| formula | symmetry | theory | result |
|---|---|---|---|
| Zn₅Se₄I₂ | P4̄m2, #115 | optB86b-vdW | unit-cell volume 290.6 Å³; number of formula units Z 1 |
| InAsS₄ | I4̄, #82 | DFT (PBEsol) | volume of the conventional unit cell (12 atoms) 301.3 Å³; volume per atom 25.10 Å³ |
| HfZrNbN3 | P3m1 | r2SCAN meta-GGA | unit cell volume (6 atoms) 68.75 Å³ |
| Ir5Cu | P4/mmm | r2SCAN meta-GGA | unit cell volume (6 atoms) 82.97 Å³ |
| AgCu2SbS4 | I-42m | DFT (PBEsol) | cell volume (16 atoms) 324.6 Å³ |
| TaNbN2 | P-6 | SevenNet-0 (machine-learned potential) | unit-cell volume 140.4 Å³; number of formula units Z 3 |
| Sc2InAlN4 | Pm | r2SCAN+rVV10 | cell volume 107.6 Å³; number of formula units Z 1 |
| Na₂Ga₂SnS₆ | Fdd2, #43 | r2SCAN+rVV10 | cell volume V (88 atoms) 2092 Å³ |